crystal & symmetry & method & result \\
\hline
Ru9Zn7Sb8 & Fm-3m & DFT-r2SCAN & reflectance at 450 nm 45 %; reflectance at 550 nm 44 %; reflectance at 633 nm 40 %; reflectance at 650 nm 39 % \\
Co2Se2BrCl & No. 25 & r2SCAN+rVV10 & magnetisation μ_0M 0.006 T; degree of spin polarisation at the Fermi energy 49 % \\